Computed values

ZrSn2F8 in C2 by rev-vdW-DF2 => cell volume (Z = 2) 371.8 Å³
NaCl in Pm-3m by r²SCAN => cell volume (6 atoms) 162.2 Å³, volume per atom 27.03 Å³
YBiIrSe5 in P2_1/m by r2SCAN+rVV10 => cell volume 1631 Å³, number of formula units Z 8
Au2MnGeSe4 in I-42m by r²SCAN => cell volume 403.0 Å³, number of formula units Z 2
Ti2NSb in R3m by LDA => cell volume (hexagonal axes) 166.3 Å³, number of formula units Z 3, volume per atom 13.86 Å³
SiSSe in C2/m by r2SCAN+D3(BJ) => cell volume 314.9 Å³, number of formula units Z 4
Ga3NP2 in P3m1 by PET-OMat-S (machine-learned potential) => cell volume 106.5 Å³, number of atoms in the cell 6, volume per atom 17.75 Å³
Ba3Hf3Sb2P4 in P-1 by r²SCAN => cell volume 324.9 Å³, number of atoms in the cell 12
ScVO4 in Cmcm by r²SCAN => cell volume (24 atoms) 312.2 Å³, volume per atom 13.01 Å³
Sr3Ni4Ge4 in Immm by r²SCAN => cell volume (Z = 2) 435.2 Å³
Nb2WAl in Fm-3m by r2SCAN-L => cell volume (16 atoms) 270.8 Å³
FeIr2 in Fmmm by PET-OMat-S (machine-learned potential) => cell volume 158.3 Å³, number of formula units Z 4, volume per atom 13.20 Å³